First-principles data

crystal; space group; system; functional; result
VLiF6; C2/m; -; r2SCAN meta-GGA; "min. optical phonon freq. at Γ (imag. as negative) -34.94 cm-1; ε∞ (isotropic average) 2.427; n_avg (long-wavelength limit, mean over directions) 1.558"
Fd-3m MgSc2S4(110) on F-43m CdSe(110); -; -; r²SCAN+rVV10 with HSE06 band edges; "hole barrier from MgSc2S4 into CdSe -0.27 eV; electron barrier from CdSe into MgSc2S4 0.95 eV"
CuV24B35; Amm2; spin-paired calculation; r2SCAN meta-GGA; volume per atom 8.4 Å^3/atom
NbZrP; Pnma; (001) facet, terminated by Zr over P; r2SCAN meta-GGA; Δz of surface Zr (positive away from the slab center) -0.20 Å
PuAg2K3Br9; C2/m; -; r²SCAN+U; ΔEf -1.44 eV atom⁻¹
Ge2PtSe2Te2; C2/m; freestanding sheet, 2L; r²SCAN+D3(BJ); theoretical Eg (direct) 0.599 eV
Al2Te2O7; C2/c; -; r2SCAN meta-GGA; CBM effective mass 1.30 m0
LaFrO2; P63/mmc; -; DFT (PBEsol); B0 72 GPa